First-principles data

La3Mg7In4 (C2/m)
functional: r2SCAN
volume of the conventional unit cell (Z = 2): 739.2 Å³

ScCoRhSn (#47)
functional: HSE06
unit-cell volume: 64.56 Å³
number of atoms in the cell: 4

Cd4As2I3 (Pa-3)
functional: HSEsol
volume of the conventional unit cell: 2184 Å³
number of atoms in the cell: 72

KBiHf2O6 (Amm2)
functional: MACE-MPA-0 (machine-learned potential)
volume of the unit cell: 290.3 Å³
number of formula units Z: 2

beta-cobalt metal
functional: MEAM (force field)
unit-cell volume (4 atoms): 44.23 Å³
volume per atom: 11.06 Å³

Ni₃Pt₂Mn (#123)
functional: PET-OMat-S (machine-learned potential)
cell volume (Z = 1): 77.57 Å³

Li2HgSiS3Se (Cm)
functional: PBEsol+D3
volume of the conventional unit cell (Z = 2): 326.9 Å³
volume per atom: 20.43 Å³

MgGa₂SiAs₄ (#121)
functional: r2SCAN+rVV10
unit cell volume: 366.2 Å³
number of formula units Z: 2

CaY₂Te₄ (#227)
functional: r2SCAN
unit cell volume (Z = 8): 2154 Å³

Pb₂VO₂(SeO₃)₂Cl (#4)
functional: LAK
unit-cell volume (28 atoms): 456.7 Å³

Sn₄S₅SeTe₂ (#8)
functional: PBEsol
unit cell volume: 617.3 Å³
number of atoms in the cell: 24

CoPd₂ (#164)
functional: r2SCAN
unit-cell volume: 41.61 Å³
number of formula units Z: 1

W2CoNiSi2 (R-3m)
functional: r2SCAN+rVV10
volume of the unit cell (hexagonal axes): 259.9 Å³
number of formula units Z: 3
volume per atom: 14.44 Å³

Na2La2Ti3O10 (I4/mmm)
functional: r2SCAN
cell volume V: 422.3 Å³
number of atoms in the cell: 34
volume per atom: 12.42 Å³

CsMo₃S₃ (#176)
functional: optB86b-vdW
cell volume: 326.9 Å³
number of formula units Z: 2

GdPt3Si (P4mm)
functional: PBE
unit cell volume (5 atoms): 91.05 Å³
volume per atom: 18.21 Å³

MgYAg₂ (#194)
functional: PBEsol
unit cell volume (8 atoms): 168.9 Å³

MgAs₂P₂ (#14)
functional: PET-OMat-S (machine-learned potential)
volume of the unit cell: 220.1 Å³
number of atoms in the cell: 10

W₄Re₃CN₂ (#156)
functional: r2SCAN
conventional cell volume: 121.8 Å³
number of formula units Z: 1

Sb₂Te₃ (diantimony tritelluride) (#167)
functional: r2SCAN
cell volume (hexagonal axes): 1088 Å³
number of formula units Z: 6

Tb₂Ni₂In (#65)
functional: r2SCAN
unit cell volume (Z = 2): 203.0 Å³

NiBi₂ (#164)
functional: r2SCAN
cell volume V (3 atoms): 75.78 Å³
volume per atom: 25.26 Å³

Rb3Sc3Te2Se4 (P-3m1)
functional: r2SCAN+rVV10
volume of the unit cell: 351.2 Å³
number of atoms in the cell: 12

AgScSe₂ (#164)
functional: r2SCAN
unit cell volume: 87.28 Å³
number of formula units Z: 1

Y₃Ge₂Si₂ (#12)
functional: PBEsol
unit-cell volume (Z = 2): 287.9 Å³

NiAgF₂ (#166)
functional: PBEsol
cell volume V (hexagonal axes): 181.4 Å³
number of atoms in the cell: 12

RbMoRuAs₂ (#119)
functional: MACE-MPA-0 (machine-learned potential)
unit-cell volume (10 atoms): 237.5 Å³

Pb₂GeSe₄ (#40)
functional: PET-OMAD-S (machine-learned potential)
unit cell volume (28 atoms): 760.7 Å³
volume per atom: 27.17 Å³

NaTlS₂ (#122)
functional: r2SCAN
unit cell volume: 446.6 Å³
number of formula units Z: 4

L12 LaPd₃
functional: PBEsol
volume of the unit cell: 71.51 Å³
number of formula units Z: 1
volume per atom: 17.88 Å³

delafossite CuGaO2 (R-3m)
functional: MACE-MPA-0 (machine-learned potential)
volume of the conventional unit cell (hexagonal axes): 137.8 Å³
number of formula units Z: 3
volume per atom: 11.48 Å³

BaSrPt₈B₂ (#191)
functional: r2SCAN
conventional cell volume (12 atoms): 204.0 Å³
volume per atom: 17.00 Å³